First-principles data

DFT (r2SCAN) gives Ba₂AlTeO₆ (R3̄m) a field gradient Vzz (Al) of 1.68 ×10²¹ V/m², a field gradient's asymmetry (Al) of 0.00, a quadrupole coupling size (Al) of 5.94 MHz and a highest NQR line (Al) of 1.78 MHz.

r²SCAN+rVV10 gives Au₂CSe (P1) a formation energy of 0.01 eV/atom.

DFT (r2SCAN) predicts that RbK(NO₃)₂ (C2/c) has an energy above hull of 8 meV/atom, a cohesive energy of 3.87 eV/atom and a density of 2.41 g/cm³.

DFT (r2SCAN) predicts that FeNi2Au (Pmmm) has an electrons per atom (filled shells, Fe 3d) of 6.6, a band centre from the Fermi level (filled shells, Fe 3d) of -3.65 eV, an electrons per atom (filled shells, Ni 3d) of 8.8, a band centre from the Fermi level (filled shells, Ni 3d) of -2.16 eV, an electrons per atom (filled shells, Au 5d) of 9.7 and a band centre from the Fermi level (filled shells, Au 5d) of -5.00 eV.

hybrid DFT (HSE06) predicts that CdHg₂ZnTe₄ (P4̄m2) has a theoretical smallest direct gap of 0.755 eV.

r²SCAN+rVV10 gives La₄N₃ (R3̄m) a plasma frequency of 2.85 eV, a rms Fermi velocity of 4.45 ×10⁵ m/s, a resistivity times mean free path of 28.2 ×10⁻¹⁶ Ω m², a lowest plasma frequency of 2.54 eV, a highest plasma frequency of 3.00 eV and a resistivity times mean free path along best axis of 25.9 ×10⁻¹⁶ Ω m².

r²SCAN+rVV10 predicts that Np₂O₅Cl₄ (P1̄) has a distance to the next valence band of 0.15 eV.

hybrid DFT (HSE06) gives U4PS3 (R-3m) a theoretical band gap of 0.00 eV.